Cu$_{2}$MnAl Heusler alloy (Fm$\bar{3}$m) by revPBE => magnetic moment 3.57 μB/formula unit
Cu$_{2}$SiO$_{3}$(SeO$_{3}$) (P2$_{1}$/c) by HSE06+D3 => magnetic moment 0.00 μB/formula unit
YFe$_{2}$BSi (I4mm) by r²SCAN (remark: other calculations of this phase find no net moment) => magnetic moment 3.99 μB/formula unit
Dy$_{3}$Co$_{6}$Sn$_{5}$ (Immm) by r²SCAN (remark: 4f moments left out) => magnetic moment 0.00 μB/formula unit
TiVO$_{4}$ (P2/c) by r2SCAN+U => magnetic moment 1.00 μB/formula unit
Sc$_{3}$ZrRh$_{4}$AsTe$_{3}$ (P$\bar{4}$3m) by r²SCAN => magnetic moment 0.00 μB/formula unit
K$_{5}$AgO$_{2}$Se (P4/mmm) by r2SCAN+rVV10 => magnetic moment 0.00 μB/formula unit
hexagonal ZrO by r²SCAN => magnetic moment 0.00 μB/formula unit
Li$_{3}$Cu$_{4}$Se$_{4}$ (C2/m) by r2SCAN+rVV10 => magnetic moment 0.00 μB/formula unit
KNaAs$_{2}$Te$_{4}$ (P1) by r2SCAN+rVV10 => magnetic moment 0.00 μB/formula unit
Sr$_{2}$NiO$_{3}$I (P4/nmm) by HSE06 (remark: another spin order may be lower) => magnetic moment 1.01 μB/formula unit
C14 Laves phase DyMg2 (P63/mmc) by r²SCAN (remark: 4f moments left out) => magnetic moment 0.00 μB/formula unit